DFT results

At the GGA-PBEsol level, rhombohedral Li3BiS3 [R3c] shows a cell volume V (hexagonal axes, Z = 6) of 810.0 Å³.

At the GGA-PBEsol level, orthorhombic LaLuSe3 [Pnma] shows a unit cell volume of 527.6 Å³, a number of atoms in the cell of 20 and a volume per atom of 26.38 Å³.

At the PET-OMat-S (machine-learned potential) level, tetragonal AlLaRu2Ge2 [P4mm] shows a unit-cell volume of 118.2 Å³ and a number of atoms in the cell of 6.

At the rev-vdW-DF2 level, rock-salt PdH shows a unit cell volume (8 atoms) of 69.36 Å³.

At the GGA-PBE level, trigonal TaNbN2 [P3m1] shows a volume of the conventional unit cell of 52.61 Å³, a number of formula units Z of 1 and a volume per atom of 13.15 Å³.

At the PET-OMAD-S (machine-learned potential) level, monoclinic Ge5Se5S [Cm] shows a volume of the conventional unit cell (22 atoms) of 473.8 Å³.

At the r²SCAN level, tetragonal NbCoB [I4/mmm] shows a unit cell volume (Z = 4) of 133.2 Å³.

According to GGA-PBEsol, orthorhombic Cu2ZnGeS4 [Fmm2] has a cell volume V of 585.7 Å³ and a number of formula units Z of 4.